Crystal  Symmetry  System  Functional  Result
triclinic PdSCl2  #2  -  r²SCAN+rVV10 shifted to the HSE06 gap  zero-frequency electronic refractive index 2.44; optical permittivity ε_opt 5.95; refractive index at 589 nm 2.68; optical birefringence (λ → ∞) 0.400; optical anisotropy Δn (589 nm) 0.497; lowest photon energy with direct absorption coefficient α_dir ≥ 1 μm⁻¹ 2.63 eV
monoclinic TiSn3Se8 (titanium tin selenide)  #10  under uniaxial strain of +3.6% in the [100] direction, other dimensions fixed  r²SCAN+D3(BJ)  softest optical mode frequency at q = 0 (negative if unstable) -90.46 cm-1
SbS2  C2/m  -1.5% biaxial strain in the (001) plane  r²SCAN+D3(BJ)  conduction-band effective mass 0.34 m_e
InAlCr2O6  R3  -  r²SCAN+U  Bader volume averaged over In sites 11.3 Å^3; Bader volume averaged over Al sites 3.3 Å^3; Bader volume averaged over Cr sites 7.8 Å^3; Bader volume averaged over O sites 11.8 Å^3